Compound; Space group; Case; Functional; Remark; Calculated band-gap energy [eV]; observed
intermetallic Sr2PdAlGa2; P-6m2, #187; -; DFT (PBEsol); -; 0.00; -
niobium molybdenum selenide (Nb2MoSe6); C2/m, #12; -; r²SCAN+rVV10; -; 0.00; -
intermetallic MnCo3; P-6m2, #187; using the WCo3 cell parameters; PBEsol+DMFT; -; 0.00; -
CsErZnTe3; Cmcm; -; HSE06, corrected for spin-orbit coupling; 4f levels left out; 1.91; band gap 2.12 eV (approximate value)
BeZnSeTe; Pmm2; +3.6% uniaxial strain along [001]; SCAN; -; 1.75; -
oxalonitrile; Pbca, #61; under 2 GPa; RS-DDH; -; 7.63; -
cesium thallium aluminum chloride (Cs2TlAlCl6); Fm-3m, #225; -; r2SCAN meta-GGA; -; 4.32; -
intermetallic Ti4Ni5Ga; P4/mmm, #123; -; r2SCAN meta-GGA; -; 0.00; -
La4Se3SAt4; Cm, #8; -; DD-RSH-CAM; -; 3.45; -
silver copper tin sulfide (AgCuSn2S4); Fmm2, #42; -; HSE06 hybrid DFT; -; 0.00; -
iron gallium oxide (Fe3Ga5O12); R3, #146; -; r2SCAN meta-GGA; -; 1.48; -
barium bromate; Fdd2, #43; -; r²SCANh; -; 6.00; -
vanadium nitride (V8N); P4_2/mnm, #136; (100) slab, d_slab = 17.2 Å; HISS; -; 0.00; -
RuAg2O2F4; C2/m, #12; -; HLE16; -; 0.79; -
cesium rubidium magnesium fluoride (Cs2RbMgF5); Immm, #71; -; r2SCAN meta-GGA; -; 6.48; -
lithium zinc gallium selenide (LiZn2GaSe4); I-42m, #121; -; r2SCAN meta-GGA; -; 2.23; -